Simulation summary

BaNb2O6 (barium metaniobate) (space group Pmma) | GGA-PBEsol | median ħω of optical transitions: 5.874 eV
BeCu2GeS4 (space group I-4) | r²SCAN | median ħω of optical transitions: 5.455 eV
VS2H (space group R3m) | r2SCAN+D3(BJ) | median ħω of optical transitions: 3.820 eV
Bi4YIn3O12 (space group P1) | GGA-PBEsol | median ħω of optical transitions: 5.802 eV | formation energy referenced to the Pna21 phases of BiInO3 and BiYO3: 2.687 meV/atom